Simulation summary

Calculations on WCoMo2 (space group C2/m) with MACE-MPA-0 (machine-learned potential) yield a volume of the conventional unit cell of 235.0 Å³ and a number of formula units Z of 4.
Calculations on Cd2LiP2 (space group I4/mmm, No. 139) with rev-vdW-DF2 yield a unit cell volume (10 atoms) of 210.4 Å³.